[LDA] rhombohedral Ti2N2ClBr (R3m): unit cell volume (hexagonal axes, 18 atoms) = 265.4 Å³
[r²SCAN+D3(BJ)-ATM] CaMgScWO6 (Cm): volume of the unit cell = 229.7 Å³, number of formula units Z = 2
[LDA] brookite (titanium dioxide): unit cell volume (24 atoms) = 248.8 Å³, volume per atom = 10.36 Å³
[PET-OMat-S (machine-learned potential)] MoIrCu2Al2 (Fmm2): volume of the unit cell = 339.5 Å³, number of atoms in the cell = 24
[r²SCAN+U] orthorhombic CoICl (I2_12_12_1): unit cell volume (Z = 4) = 404.2 Å³
[LDA] α-tin (Fd-3m): unit cell volume (8 atoms) = 271.5 Å³
[rigid-ion Morse (force field)] ZrTiGe2O8 (I-4): cell volume V (24 atoms) = 257.3 Å³
[HSE06] tetragonal AgCuZnGeTe4 (I-4): volume of the unit cell = 465.8 Å³, number of formula units Z = 2, volume per atom = 29.11 Å³
[MACE-MPA-0+D3(BJ) (machine-learned potential)] tetragonal SnSrTi2O6 (P4mm) (remark: doubtful: it relaxed to a cell whose proportions differ from the given one's by over 8%): volume of the unit cell (Z = 1) = 124.9 Å³
[r²SCAN+rVV10] tetragonal NaHf4Cu2Si4As2Te2Cl (I4/mmm): volume of the conventional unit cell = 614.1 Å³, number of atoms in the cell = 32, volume per atom = 19.19 Å³
[r2SCAN] orthorhombic RaCu2S2 (Fmmm): cell volume = 458.4 Å³, number of atoms in the cell = 20, volume per atom = 22.92 Å³
[PBE] γ-molybdenum monocarbide (P-6m2): volume of the conventional unit cell (Z = 1) = 20.75 Å³